{"formula": "HfTaNbIr", "sg": "F-43m", "xc": "r2SCAN", "volume [Å³ per atom]": 17}
{"formula": "MgSnTe2", "sg": "P3m1", "xc": "r2SCAN+rVV10", "remark": "without LO-TO splitting", "top zone-centre optical mode [cm⁻¹]": 247}
{"formula": "K2PoCl8", "sg": "C2/m", "xc": "r2SCAN+rVV10 shifted to the HSE06 gap", "refractive index nb at 589 nm": 1.78, "589 nm refractive index along an indicatrix axis inclined at 23° to a": 1.79, "index of refraction at 589 nm for light polarized 49° from the c-axis": 2.07}
{"formula": "Zr3PdZn2", "sg": "P4/mmm", "xc": "r2SCAN", "magnitude of CQ(Zn) [MHz]": 1.10, "highest NQR transition frequency for Zn [MHz]": 0.321}
{"formula": "LaCe2Pd4Ge2Si2", "sg": "Immm", "xc": "r2SCAN", "dNN(Pd–Si) [Å]": 2.40, "dNN(Pd–Ge) [Å]": 2.51, "dNN(Ce–Ge) [Å]": 3.19, "dNN(La–Ge) [Å]": 3.27}
{"formula": "SrMgF4", "sg": "Cmcm", "case": "(100) surface, ending in SrMgF4 over SrMgF4", "xc": "r2SCAN", "calculated Eg,surf [eV]": 6.44}
{"formula": "BiCuO2", "sg": "Immm", "xc": "r2SCAN", "conduction-band effective mass [m0]": 0.40}
{"formula": "dolomite-type BaTi(BO3)2", "sg": "R-3", "xc": "HSE06", "heat of formation [eV per atom]": -2.9}
{"formula": "melt-quenched amorphous Ta–O (28.6 at.% Ta and 71.4 at.% O)", "case": "fluorine substituting for oxygen, site-averaged, EF at the VBM, chemical potentials referenced to molecular F2 and O2", "xc": "HSE06", "remark": "this method failed its lab check; a learned potential made the glass", "ΔHf of the defect, charge state +1 [eV]": -3.98, "ΔHf of the defect, charge state 0 [eV]": 0.60}
{"formula": "MgHfPdCu", "sg": "F-43m", "xc": "r2SCAN", "mean Bader atomic volume of magnesium [Å^3]": 5.6, "mean Bader atomic volume of hafnium [Å^3]": 14.7, "mean Bader atomic volume of palladium [Å^3]": 25.6, "mean Bader atomic volume of copper [Å^3]": 19.8}
{"formula": "RbGeIBr2", "sg": "P21/m", "xc": "r2SCAN+rVV10", "effective hole mass along a direction 13° from the a axis [m0]": 3.0, "b-axis hole mass mh,b [m0]": 4.2, "hole effective mass mh* at 13° from the (001) normal [m0]": 9.4}
{"formula": "Mg5ZnIn8", "sg": "I-4", "xc": "r2SCAN", "CIE L*": 93, "CIELAB a*": 0.00, "CIELAB b* (+ yellow, − blue)": -1, "CIELAB chroma": 1}
{"formula": "2H-WS2", "lab value": "smallest direct gap 2.0 eV (300 K, A exciton transition energy, exciton binding not added)", "xc": "MVS", "calculated minimum direct energy gap [eV]": 1.918}
{"formula": "LiZrRhSn", "sg": "F-43m", "xc": "an optimally tuned hybrid with spin-orbit coupling", "calculated energy band gap [eV]": 1.6}
{"formula": "LaRu4P4", "sg": "P4/mmm", "case": "Ru-99 Moessbauer spectrometry", "xc": "r2SCAN", "isomer shift (IS) at the Ru site relative to Ru metal [mm/s]": -0.39, "signed quadrupole coupling constant (QCC) of Ru [mm/s]": 0.48, "ruthenium electric field gradient (Vzz) [×10²¹ V/m²]": 6.21, "ruthenium electric field gradient (EFG) asymmetry parameter": 0.32}
{"formula": "2H-GaS", "case": "sulfur vacancy", "xc": "r2SCAN+rVV10 with HSE06 band edges", "E_ZPL (hole capture, initial charge -1) [eV]": 1.64, "dFC (hole capture, initial charge state -1) [eV]": 0.43, "mean energy of the phonons coupled to hole capture by a centre of charge -1 [meV]": 24, "lower bound to the Huang-Rhys S factor for hole capture at a centre in charge state -1": 18.0, "classical barrier ΔEb for non-radiative hole capture in the -1 charge state [eV]": 0.87, "emission peak energy for radiative hole capture in charge state -1 [eV]": 1.22}